Calculated properties

We ran r²SCAN+rVV10 on C$_{13}$H$_{20}$O$_7$ (#4) and found that its energy above the convex hull is 240 meV per atom, its cohesive energy of the solid is 4.54 eV per atom and its mass per unit volume is 1.45 g/cm³.

We ran r²SCANh on AgSnP (#160) and found that its theoretical minimum direct band gap is 2.244 eV.

We ran PET-OMat-S (machine-learned potential) on NbCu8 (I4/mmm) and found that its enthalpy of formation is 0.12 eV per atom.

We ran GFN1-xTB (tight binding) on Ga5P4Sb (Imm2) (+1% biaxial strain in the (100) plane, other dimensions held) (remark: without LO-TO splitting) and found that its highest phonon wavenumber at q = 0 (without LO–TO splitting) is 324 1/cm.

When K$_3$Ce$_2$AcSe$_6$ (#12) is calculated with r²SCAN+rVV10, the NN Ce–Se separation is 3.00 Å, the NN Ac–Se separation is 3.10 Å and the NN K–Se separation is 3.28 Å.

We ran DFT (r2SCAN) on HoCu2Si2 (I4/mmm) and found that its (ρλ)_max (worst transport axis) is 17.2 ×10⁻¹⁶ Ω m².

When the PtIn$_2$(110) (Fm$\bar{3}$m)/BeSe(110) (F$\bar{4}$3m) interface is calculated with r²SCAN+rVV10 (remark: this method failed a lab check: work of separation), the work of interfacial separation is 0.48 J m⁻².

We ran r²SCAN+rVV10 on HfP$_2$S$_6$ (#43) and found that its energy above the convex hull is 0.0 meV per atom, its cohesive energy of the solid is 4.36 eV per atom, its mass per unit volume is 3.06 g/cm³ and its ΔE$_f$ with SOC is -0.780 eV per atom.

We ran DFT (r2SCAN) on La$_6$Ir$_3$Ga (#11) and found that its plasma frequency is 1.53 eV, its Fermi-surface rms average of v$_F$ is 2.17 ×10⁵ m/s, its interconnect figure of merit ρλ is 50.1 ×10⁻¹⁶ Ω m², its plasma frequency along the direction where it is lowest is 1.32 eV, its maximum plasma frequency is 1.87 eV and its ρλ product along the best axis is 34.6 ×10⁻¹⁶ Ω m².

We ran DFT (r2SCAN) on Ba2AgZnSn2 (P-6m2) and found that its C11 is 80.8 GPa, its C12 is 35.4 GPa, its C13 is 19.8 GPa, its C33 is 55.4 GPa and its C44 is 23.0 GPa.

We ran r²SCAN+rVV10 on Cs$_5$AuPoO$_2$ (#123) and found that its volume is 38.4 Å³/atom.

When the (101) surface of PbCl2-type BaBrCl (Pnma) (ending in Br over Ba, from the bulk band edges) is calculated with hybrid DFT (HSE06), the surface electron affinity (EA) is 2.18 eV.

We ran hybrid DFT (HSE06) on Am$_5$V$_2$O$_{12}$ (#12) and found that its theoretical band gap is 0.00 eV.

When ScCo$_2$In (#51) is calculated with DFT (r2SCAN), the NN Co–Co separation is 2.39 Å, the NN Sc–Co separation is 2.58 Å and the NN Co–In separation is 2.75 Å.

We ran vdW-DF3-opt1 on SrPtCuZn (#160) and found that its enthalpy of formation is -0.49 eV per atom.

When Mn$_3$RhSi (#198) is calculated with DFT (r2SCAN), the theoretical band gap is 0.00 eV.

We ran DFT (r2SCAN) on Ca$_3$Ni$_2$Sn$_4$ (#12) and found that its reflectivity at 450 nm is 48 %, its reflectivity at 550 nm is 43 %, its reflectivity at 633 nm is 50 % and its reflectivity at 650 nm is 49 %.

We ran hybrid DFT (HSE06) on C$_5$H$_7$Cl$_3$N$_2$O (#14) and found that its theoretical band gap is 3.42 eV.

When V$_4$C$_3$ (#12) is calculated with hybrid DFT (HSE06), the N(E) within ~0.2 eV of E$_F$ is 0.419 states/eV per atom.

When B$_5$N$_3$PAs (#44) ((100)-plane biaxial strain: +4.5%) is calculated with GFN1-xTB (tight binding), the theoretical minimum direct band gap is 1.852 eV.

When Nb$_2$PtAu (#139) is calculated with DFT (r2SCAN), the volume-normalized absorption cross section of a small nanosphere in water (400–700 nm) is 15 μm²/μm³ and the volume-normalized absorption cross section of a small nanosphere in water (700–1350 nm) is 4.0 μm²/μm³.

When ThGeN (#11) is calculated with DFT (r2SCAN), the PDOS(E$_F$) of thorium 6d orbitals per eV per atom of Th is 0.12, the PDOS(E$_F$) of thorium 5f orbitals per eV per atom of Th is 0.14, the PDOS(E$_F$) of germanium 4s orbitals per eV per atom of Ge is 0.025, the PDOS(E$_F$) of germanium 4p orbitals per eV per atom of Ge is 0.61 and the PDOS(E$_F$) of nitrogen 2p orbitals per eV per atom of N is 0.098.

We ran G₀W₀@r²SCAN on Pd$_3$Pb$_2$S$_2$ (#199) and found that its excited-electron lifetime at 2 eV from one-shot GW is 11.6 fs, its G0W0 electron inelastic mean free path at 2 eV is 4.7 nm, its G0W0 electron inelastic mean free path at 5 eV is 1.4 nm, its inelastic lifetime τ of 2 eV holes in the G0W0 approximation is 6.8 fs and its hole λ$_{inel}$ (2 eV, G₀W₀) is 0.65 nm.

We ran r²SCAN+rVV10 on MgCd3Te4 (I-42m) and found that its electric field gradient (EFG) V$_{zz}$ at magnesium nuclei is 0.00 ×10²¹ V/m², its electric field gradient (EFG) V$_{zz}$ at tellurium nuclei is -9.32 ×10²¹ V/m² and its electric field gradient asymmetry η at the tellurium nucleus is 0.01.